Simulation summary

PET-OMat-S (machine-learned potential) run on S1 Sn3 Te2 (No. 8) finished: unit-cell volume = 365.7 Å³, number of formula units Z = 2, volume per atom = 30.48 Å³